| formula | space group | theory | result |
|---|---|---|---|
| FeRhAl2 | Pmmn, No. 59 | r²SCAN | cell volume V 105.9 Å³; number of atoms in the cell 8 |
| ZnGa2SeS3 | Cm, No. 8 | r²SCAN+D4 | cell volume V 297.4 Å³; number of formula units Z 2; volume per atom 21.25 Å³ |
| Ge7S5SeTe | R3m, No. 160 | MACE-MPA-0 (machine-learned potential) | cell volume V (hexagonal axes, Z = 3) 946.7 Å³ |
| TiNbSi | P-62m, No. 189 | r²SCAN | cell volume V (9 atoms) 142.5 Å³ |
| CsHoS2 | P6_3/mmc, No. 194 | r²SCAN+rVV10 | cell volume V 225.5 Å³; number of atoms in the cell 8 |
| Cu3Ag | Cmmm, No. 65 | r²SCAN | cell volume V (Z = 2) 104.0 Å³ |
| magnesium dioxide | Cmcm, No. 63 | BLYP | cell volume V (Z = 4) 133.1 Å³ |
| AuCuAl2 | P-3m1, No. 164 | GGA-PBE | cell volume V (4 atoms) 68.31 Å³ |
| Mg2AlTaO6 | P4/mmm, No. 123 | MACE-MPA-0+D3(BJ) (machine-learned potential) | cell volume V 113.4 Å³; number of atoms in the cell 10; volume per atom 11.34 Å³ |
| CsPO2S | P-1, No. 2 | r²SCAN+rVV10 | cell volume V (20 atoms) 452.4 Å³ |
| K2MgSnTe4 | I-42m, No. 121 | GGA-PBEsol | cell volume V (Z = 2) 525.2 Å³; volume per atom 32.82 Å³ |
| CdAl2Te4 | I422, No. 97 | rev-vdW-DF2 | cell volume V 439.0 Å³; number of atoms in the cell 14; volume per atom 31.36 Å³ |